First-principles data

According to hybrid DFT (HSE06), carbon substituting for phosphorus in tetragonal BaZnPF (P4/nmm, #129) (remark: further charges may be stable) has a trap level E<sub>t</sub> − E<sub>v</sub> (-/0) of 0.64 eV and a trap depth E<sub>c</sub> − E<sub>t</sub> (-/0) of 0.58 eV. At the hybrid DFT (HSE06) level, niobium substituting for hafnium in orthorhombic MgHf<sub>2</sub>O<sub>5</sub> (Cmcm, #63) shows a trap level E<sub>t</sub> − E<sub>v</sub> (0/+) of 3.99 eV, a trap depth E<sub>c</sub> − E<sub>t</sub> (0/+) of 2.46 eV, a trap level E<sub>t</sub> − E<sub>v</sub> (-/0) of 5.22 eV, a trap depth E<sub>c</sub> − E<sub>t</sub> (-/0) of 1.23 eV, a trap level E<sub>t</sub> − E<sub>v</sub> (2-/-) of 6.37 eV and a trap depth E<sub>c</sub> − E<sub>t</sub> (2-/-) of 0.08 eV. According to hybrid DFT (HSE06), a magnesium-on-silver antisite in tetragonal Ag<sub>2</sub>MgGeO<sub>4</sub> (I-4, #82) (site 2a at 0 0 0) (remark: further charges may be stable) has a trap level E<sub>t</sub> − E<sub>v</sub> (0/+) of 1.93 eV and a trap depth E<sub>c</sub> − E<sub>t</sub> (0/+) of 0.05 eV. According to r2SCAN+rVV10 with HSE06 band edges, oxygen substituting for phosphorus in wurtzite indium phosphide (P6<sub>3</sub>mc, #186) has a trap level E<sub>t</sub> − E<sub>v</sub> (0/+) of 1.04 eV, a trap depth E<sub>c</sub> − E<sub>t</sub> (0/+) of 0.44 eV, a trap level E<sub>t</sub> − E<sub>v</sub> (-/0) of 1.37 eV and a trap depth E<sub>c</sub> − E<sub>t</sub> (-/0) of 0.11 eV. At the r2SCAN+rVV10 with HSE06 band edges level, aluminum substituting for magnesium in trigonal CaMg<sub>2</sub>Bi<sub>2</sub> (P-3m1, #164) shows a trap level E<sub>t</sub> − E<sub>v</sub> (0/+) of 0.91 eV, a trap depth E<sub>c</sub> − E<sub>t</sub> (0/+) of 0.20 eV, a trap level E<sub>t</sub> − E<sub>v</sub> (-/0) of 0.94 eV and a trap depth E<sub>c</sub> − E<sub>t</sub> (-/0) of 0.18 eV. According to r2SCAN with HSE06 band edges, interstitial P in Ca3AlP3 (Pnma) (remark: further charges may be stable) has a trap level E<sub>t</sub> − E<sub>v</sub> (2+/3+) of 0.25 eV, a trap depth E<sub>c</sub> − E<sub>t</sub> (2+/3+) of 1.30 eV, a trap level E<sub>t</sub> − E<sub>v</sub> (+/2+) of 0.35 eV, a trap depth E<sub>c</sub> − E<sub>t</sub> (+/2+) of 1.21 eV, a trap level E<sub>t</sub> − E<sub>v</sub> (0/+) of 0.82 eV and a trap depth E<sub>c</sub> − E<sub>t</sub> (0/+) of 0.74 eV. At the r2SCAN with HSE06 band edges level, Mg on Al's site in LiAlSi2O6 (C2/c) (remark: further charges may be stable) shows a trap level E<sub>t</sub> − E<sub>v</sub> (-/0) of 1.91 eV and a trap depth E<sub>c</sub> − E<sub>t</sub> (-/0) of 5.64 eV. At the PBE0 level, the sulfur–hydrogen complex (S<sub>O</sub>–H<sub>i</sub>) in beta-gallium oxide shows a trap level E<sub>t</sub> − E<sub>v</sub> (+/3+) of 1.67 eV. According to hybrid DFT (HSE06), a phosphorus vacancy defect in monoclinic CdSbP (C2, #5) has a trap level E<sub>t</sub> − E<sub>v</sub> (0/+) of 0.71 eV and a trap depth E<sub>c</sub> − E<sub>t</sub> (0/+) of 0.00 eV. According to r2SCAN+rVV10 with HSE06 band edges, S on F's site in SnPO3F (P21/c) has a trap level E<sub>t</sub> − E<sub>v</sub> (-/0) of 1.72 eV and a trap depth E<sub>c</sub> − E<sub>t</sub> (-/0) of 2.73 eV. According to r2SCAN with HSE06 band edges, a nitrogen vacancy defect in monoclinic Y<sub>3</sub>ONS<sub>2</sub> (C2/m, #12) (remark: further charges may be stable) has a trap level E<sub>t</sub> − E<sub>v</sub> (2+/3+) of 1.17 eV, a trap depth E<sub>c</sub> − E<sub>t</sub> (2+/3+) of 2.07 eV, a trap level E<sub>t</sub> − E<sub>v</sub> (+/2+) of 2.02 eV and a trap depth E<sub>c</sub> − E<sub>t</sub> (+/2+) of 1.21 eV. At the hybrid DFT (HSE06) level, lanthanum substituting for mercury in orthorhombic Ag<sub>2</sub>HgSnSe<sub>4</sub> (Pmn2<sub>1</sub>, #31) shows a trap level E<sub>t</sub> − E<sub>v</sub> (0/+) of 0.47 eV and a trap depth E<sub>c</sub> − E<sub>t</sub> (0/+) of 0.00 eV. At the r2SCAN+rVV10 with HSE06 band edges level, bromine substituting for selenium in tetragonal Hg<sub>4</sub>BeSe<sub>5</sub> (I-4, #82) (site 2c at 0 0.5 0.25) shows a trap level E<sub>t</sub> − E<sub>v</sub> (0/+) of 0.62 eV and a trap depth E<sub>c</sub> − E<sub>t</sub> (0/+) of 0.00 eV. According to DD-RSH-CAM, an arsenic-on-aluminum antisite in orthorhombic Sr<sub>3</sub>AlAs<sub>3</sub> (Cmce, #64) has a trap level E<sub>t</sub> − E<sub>v</sub> (+/2+) of 0.59 eV, a trap depth E<sub>c</sub> − E<sub>t</sub> (+/2+) of 1.15 eV, a trap level E<sub>t</sub> − E<sub>v</sub> (0/+) of 0.83 eV, a trap depth E<sub>c</sub> − E<sub>t</sub> (0/+) of 0.91 eV, a trap level E<sub>t</sub> − E<sub>v</sub> (-/0) of 1.37 eV and a trap depth E<sub>c</sub> − E<sub>t</sub> (-/0) of 0.37 eV. According to hybrid DFT (HSE06), a tantalum-on-sodium antisite in rhombohedral NaBa<sub>3</sub>TaO<sub>6</sub> (R-3c, #167) has a trap level E<sub>t</sub> − E<sub>v</sub> (3+/4+) of 3.25 eV, a trap depth E<sub>c</sub> − E<sub>t</sub> (3+/4+) of 1.67 eV, a trap level E<sub>t</sub> − E<sub>v</sub> (2+/3+) of 3.59 eV, a trap depth E<sub>c</sub> − E<sub>t</sub> (2+/3+) of 1.33 eV, a trap level E<sub>t</sub> − E<sub>v</sub> (+/2+) of 3.83 eV and a trap depth E<sub>c</sub> − E<sub>t</sub> (+/2+) of 1.10 eV. According to DD-RSH-CAM, a bismuth vacancy defect in trigonal BiB<sub>2</sub>O<sub>4</sub>F (P3<sub>2</sub>, #145) has a trap level E<sub>t</sub> − E<sub>v</sub> (3-/-) of 3.04 eV and a trap depth E<sub>c</sub> − E<sub>t</sub> (3-/-) of 4.36 eV. At the r2SCAN+rVV10 with HSE06 band edges level, interstitial hydrogen in tetragonal BaAl<sub>2</sub>Te<sub>4</sub> (P4/nbm, #125) shows a trap level E<sub>t</sub> − E<sub>v</sub> (0/+) of 1.49 eV, a trap depth E<sub>c</sub> − E<sub>t</sub> (0/+) of 0.76 eV, a trap level E<sub>t</sub> − E<sub>v</sub> (-/0) of 1.51 eV and a trap depth E<sub>c</sub> − E<sub>t</sub> (-/0) of 0.74 eV. At the r2SCAN with HSE06 band edges level, interstitial hydrogen in monoclinic scandium(III) sulfide (Sc<sub>2</sub>S<sub>3</sub>) (C2/m, #12) (remark: further charges may be stable) shows a trap level E<sub>t</sub> − E<sub>v</sub> (-/+) of 1.87 eV and a trap depth E<sub>c</sub> − E<sub>t</sub> (-/+) of 0.05 eV. At the r2SCAN with HSE06 band edges level, magnesium substituting for sodium in cubic sodium sulfide shows a trap level E<sub>t</sub> − E<sub>v</sub> (0/+) of 3.42 eV and a trap depth E<sub>c</sub> − E<sub>t</sub> (0/+) of 0.11 eV. According to hybrid DFT (HSE06), antimony substituting for germanium in cubic GeSi<sub>7</sub> (P-43m, #215) has a trap level E<sub>t</sub> − E<sub>v</sub> (0/+) of 0.93 eV and a trap depth E<sub>c</sub> − E<sub>t</sub> (0/+) of 0.03 eV. At the r2SCAN+rVV10 with HSE06 band edges level, Li on Zn's site in Cu2ZnGeTe4 (I-4) shows a trap level E<sub>t</sub> − E<sub>v</sub> (-/0) of 0.02 eV and a trap depth E<sub>c</sub> − E<sub>t</sub> (-/0) of 0.53 eV. At the r2SCAN with HSE06 band edges level, silver substituting for hafnium in o-hafnium oxide (Pca2<sub>1</sub>, #29) shows a trap level E<sub>t</sub> − E<sub>v</sub> (0/+) of 0.70 eV, a trap depth E<sub>c</sub> − E<sub>t</sub> (0/+) of 5.38 eV, a trap level E<sub>t</sub> − E<sub>v</sub> (-/0) of 1.33 eV, a trap depth E<sub>c</sub> − E<sub>t</sub> (-/0) of 4.75 eV, a trap level E<sub>t</sub> − E<sub>v</sub> (2-/-) of 1.99 eV and a trap depth E<sub>c</sub> − E<sub>t</sub> (2-/-) of 4.10 eV. At the r2SCAN with HSE06 band edges level, a nitrogen interstitial in wurtzite boron nitride shows a trap level E<sub>t</sub> − E<sub>v</sub> (0/+) of 1.47 eV, a trap depth E<sub>c</sub> − E<sub>t</sub> (0/+) of 5.06 eV, a trap level E<sub>t</sub> − E<sub>v</sub> (-/0) of 3.00 eV and a trap depth E<sub>c</sub> − E<sub>t</sub> (-/0) of 3.53 eV. At the r2SCAN+rVV10 with HSE06 band edges level, nitrogen substituting for sulfur in herzenbergite (tin monosulfide) shows a trap level E<sub>t</sub> − E<sub>v</sub> (-/0) of 0.01 eV and a trap depth E<sub>c</sub> − E<sub>t</sub> (-/0) of 1.17 eV. At the r2SCAN with HSE06 band edges level, Sn on N's site in MgSnN2 (I-42d) shows a trap level E<sub>t</sub> − E<sub>v</sub> (0/+) of 1.61 eV and a trap depth E<sub>c</sub> − E<sub>t</sub> (0/+) of 0.57 eV. At the r2SCAN+rVV10 with HSE06 band edges level, a cadmium vacancy defect in orthorhombic Cd<sub>4</sub>Se<sub>3</sub>S (Pmn2<sub>1</sub>, #31) (site 2a at 0 0.16 0) (remark: further charges may be stable) shows a trap level E<sub>t</sub> − E<sub>v</sub> (2-/-) of 1.02 eV and a trap depth E<sub>c</sub> − E<sub>t</sub> (2-/-) of 0.71 eV. According to hybrid DFT (HSE06), the niobium–oxygen complex (Nb<sub>Zr</sub>–O<sub>i</sub>) in m-zirconia has a trap level E<sub>t</sub> − E<sub>v</sub> (2-/-) of 4.20 eV and a trap depth E<sub>c</sub> − E<sub>t</sub> (2-/-) of 1.00 eV. According to r2SCAN+rVV10 with HSE06 band edges, an iodine vacancy defect in rhombohedral bismuth triiodide (remark: further charges may be stable) has a trap level E<sub>t</sub> − E<sub>v</sub> (-/+) of 1.68 eV and a trap depth E<sub>c</sub> − E<sub>t</sub> (-/+) of 1.40 eV. At the hybrid DFT (HSE06) level, a copper vacancy defect in tetragonal CuHg<sub>2</sub>AlSe<sub>4</sub> (I-4, #82) shows a trap level E<sub>t</sub> − E<sub>v</sub> (-/0) of 0.02 eV and a trap depth E<sub>c</sub> − E<sub>t</sub> (-/0) of 0.85 eV. At the hybrid DFT (HSE06) level, the calcium–chlorine complex (Ca<sub>Al</sub>–Cl<sub>O</sub>) in α-alumina (remark: Ca_Al–Cl_O(-2) has rearranged away from the named sites; the host may rearrange around Ca_Al–Cl_O(-2); at or just beyond a band edge in HSE06) shows a trap level E<sub>t</sub> − E<sub>v</sub> (2-/0) of 8.16 eV and a trap depth E<sub>c</sub> − E<sub>t</sub> (2-/0) of -0.05 eV. At the hybrid DFT (HSE06) level, oxygen substituting for arsenic in monoclinic Zn<sub>2</sub>Sn<sub>2</sub>As<sub>3</sub>N (C2, #5) (site 2a at 0 0.73 0) shows a trap level E<sub>t</sub> − E<sub>v</sub> (0/+) of 0.28 eV and a trap depth E<sub>c</sub> − E<sub>t</sub> (0/+) of 0.00 eV. According to hybrid DFT (HSE06), nitrogen substituting for oxygen in trigonal Sr<sub>3</sub>Ga<sub>3</sub>SbSi<sub>2</sub>O<sub>14</sub> (P321, #150) (site 6g at 0.09 0.22 0.77) has a trap level E<sub>t</sub> − E<sub>v</sub> (-/0) of 2.70 eV and a trap depth E<sub>c</sub> − E<sub>t</sub> (-/0) of 2.81 eV.